- Ti₂VWN₂ (space group P4mm, no. 99), in the Ti₂TaWN₂ lattice: PBEsol+DMFT Sommerfeld constant 17.052 mJ/(mol K²)
- Rb2BaInAs2 (space group Pmc21): r2SCAN+rVV10 energy above the convex hull 39 meV/atom, E_coh 2.87 eV atom⁻¹, total density of states (TDOS) at EF 0.23 per eV per atom, band-structure Sommerfeld coefficient γ_band 3.24 mJ/(mol K²), density 4.69 g/cm^3